{"formula": "NaMnZnGe2", "sg": "P4/nmm, #129", "case": "double counting: fixed, kelvin: 600", "xc": "PBEsol+DMFT at 600 K with a fixed double counting, paramagnetic", "paramagnet's gap by DMFT [eV]": 0.0, "paramagnet's largest lasting local moment along one axis by DMFT [μB]": 3.5, "largest instantaneous local moment along one axis by DMFT [μB]": 3.64}
{"formula": "TiNiH", "sg": "Pmma, #51", "case": "double counting: fixed, kelvin: 600", "xc": "PBEsol+DMFT at 600 K with a fixed double counting, paramagnetic", "paramagnet's gap by DMFT [eV]": 0.0, "mass enhancement by DMFT": 1.4, "electronic heat capacity coefficient γ by DMFT, per formula unit [mJ/(mol K²)]": 13.0, "paramagnet's largest lasting local moment along one axis by DMFT [μB]": 0.3, "largest instantaneous local moment along one axis by DMFT [μB]": 1.66}
{"formula": "LaNbO3", "sg": "Pnma, #62", "case": "double counting: following, kelvin: 600", "xc": "PBEsol+DMFT at 600 K, paramagnetic", "paramagnet's gap by DMFT [eV]": 0.0, "mass enhancement by DMFT": 1.7, "electronic heat capacity coefficient γ by DMFT, per formula unit [mJ/(mol K²)]": 13.3, "paramagnet's largest lasting local moment along one axis by DMFT [μB]": 0.7, "largest instantaneous local moment along one axis by DMFT [μB]": 1.68}
{"formula": "LiMnSe2", "sg": "I-42d", "case": "double counting: fixed, kelvin: 600", "xc": "PBEsol+DMFT at 600 K with a fixed double counting, paramagnetic", "paramagnet's gap by DMFT [eV]": 0.0, "paramagnet's largest lasting local moment along one axis by DMFT [μB]": 3.8, "largest instantaneous local moment along one axis by DMFT [μB]": 4.00}
{"formula": "Ti4Sb2N", "sg": "I4/mmm, #139", "case": "double counting: fixed, kelvin: 600", "xc": "PBEsol+DMFT at 600 K with a fixed double counting, paramagnetic", "paramagnet's gap by DMFT [eV]": 0.0, "mass enhancement by DMFT": 1.5, "electronic heat capacity coefficient γ by DMFT, per formula unit [mJ/(mol K²)]": 33.9, "paramagnet's largest lasting local moment along one axis by DMFT [μB]": 0.5, "largest instantaneous local moment along one axis by DMFT [μB]": 1.70}
{"formula": "CaCo2Zn3", "sg": "P6/mmm", "case": "double counting: fixed, kelvin: 600", "xc": "PBEsol+DMFT at 600 K with a fixed double counting, paramagnetic", "paramagnet's gap by DMFT [eV]": 0.0, "mass enhancement by DMFT": 2.2, "electronic heat capacity coefficient γ by DMFT, per formula unit [mJ/(mol K²)]": 49.0, "paramagnet's largest lasting local moment along one axis by DMFT [μB]": 0.5, "largest instantaneous local moment along one axis by DMFT [μB]": 1.38}
{"formula": "Cs2Ti2Sb2O", "sg": "C2/m, #12", "case": "j: 0.1, double counting: fixed, kelvin: 600", "xc": "PBEsol+DMFT at 600 K with J = 0.1 eV and a fixed double counting, paramagnetic", "paramagnet's gap by DMFT [eV]": 0.0, "mass enhancement by DMFT": 1.6, "electronic heat capacity coefficient γ by DMFT, per formula unit [mJ/(mol K²)]": 21.8, "paramagnet's largest lasting local moment along one axis by DMFT [μB]": 0.4, "largest instantaneous local moment along one axis by DMFT [μB]": 1.42}
{"formula": "Co3SnN", "sg": "Pm-3m", "case": "double counting: fixed, kelvin: 600", "xc": "PBEsol+DMFT at 600 K with a fixed double counting, paramagnetic", "paramagnet's gap by DMFT [eV]": 0.0, "mass enhancement by DMFT": 1.9, "electronic heat capacity coefficient γ by DMFT, per formula unit [mJ/(mol K²)]": 36.8, "paramagnet's largest lasting local moment along one axis by DMFT [μB]": 0.4, "largest instantaneous local moment along one axis by DMFT [μB]": 1.46}
{"formula": "SrNi2", "sg": "Fd-3m", "case": "double counting: fixed, kelvin: 600", "xc": "PBEsol+DMFT at 600 K with a fixed double counting, paramagnetic", "paramagnet's gap by DMFT [eV]": 0.0, "mass enhancement by DMFT": 1.5, "electronic heat capacity coefficient γ by DMFT, per formula unit [mJ/(mol K²)]": 8.9, "paramagnet's largest lasting local moment along one axis by DMFT [μB]": 0.1, "largest instantaneous local moment along one axis by DMFT [μB]": 0.94}
{"formula": "Ca2Rh3O7", "sg": "C2/m, #12", "case": "double counting: following, kelvin: 600", "xc": "PBEsol+DMFT at 600 K, paramagnetic", "paramagnet's gap by DMFT [eV]": 0.2, "paramagnet's largest lasting local moment along one axis by DMFT [μB]": 0.8, "largest instantaneous local moment along one axis by DMFT [μB]": 1.40}
{"formula": "TiNi8", "sg": "I4/mmm, #139", "case": "double counting: fixed, kelvin: 600", "xc": "PBEsol+DMFT at 600 K with a fixed double counting, paramagnetic", "paramagnet's gap by DMFT [eV]": 0.0, "mass enhancement by DMFT": 1.7, "electronic heat capacity coefficient γ by DMFT, per formula unit [mJ/(mol K²)]": 60.8, "paramagnet's largest lasting local moment along one axis by DMFT [μB]": 0.2, "largest instantaneous local moment along one axis by DMFT [μB]": 1.61}
{"formula": "Ba2VO4", "sg": "I4/mmm, #139", "case": "double counting: following, kelvin: 600", "xc": "PBEsol+DMFT at 600 K, paramagnetic", "paramagnet's gap by DMFT [eV]": 0.0, "paramagnet's largest lasting local moment along one axis by DMFT [μB]": 1.0, "largest instantaneous local moment along one axis by DMFT [μB]": 1.56}
{"formula": "ScNi4As2", "sg": "P42/mnm, #136", "xc": "PBEsol+DMFT at 600 K with a fixed double counting, paramagnetic", "paramagnet's gap by DMFT [eV]": 0.0, "mass enhancement by DMFT": 1.4, "electronic heat capacity coefficient γ by DMFT, per formula unit [mJ/(mol K²)]": 12.3, "largest instantaneous local moment along one axis by DMFT [μB]": 0.99, "paramagnet's largest lasting local moment along one axis by DMFT [μB]": 0.1}
{"formula": "Cr3OsO8", "sg": "Pmmm, #47", "case": "double counting: following, kelvin: 600", "xc": "PBEsol+DMFT at 600 K, paramagnetic", "paramagnet's gap by DMFT [eV]": 0.0, "paramagnet's largest lasting local moment along one axis by DMFT [μB]": 2.8, "largest instantaneous local moment along one axis by DMFT [μB]": 3.05}
{"formula": "VO2", "sg": "Pbcn", "case": "double counting: fixed, kelvin: 600", "xc": "PBEsol+DMFT at 600 K with a fixed double counting, paramagnetic", "paramagnet's gap by DMFT [eV]": 0.0, "mass enhancement by DMFT": 2.2, "electronic heat capacity coefficient γ by DMFT, per formula unit [mJ/(mol K²)]": 18.8, "paramagnet's largest lasting local moment along one axis by DMFT [μB]": 0.7, "largest instantaneous local moment along one axis by DMFT [μB]": 1.62, "observed": "VO2 (phase not stated): band gap 0.6 eV (approximate value)"}
{"formula": "NiPdO2", "sg": "R-3m", "case": "double counting: following, kelvin: 600", "xc": "PBEsol+DMFT at 600 K, paramagnetic", "paramagnet's gap by DMFT [eV]": 0.0, "mass enhancement by DMFT": 3.1, "electronic heat capacity coefficient γ by DMFT, per formula unit [mJ/(mol K²)]": 30.0, "paramagnet's largest lasting local moment along one axis by DMFT [μB]": 1.1, "largest instantaneous local moment along one axis by DMFT [μB]": 1.54}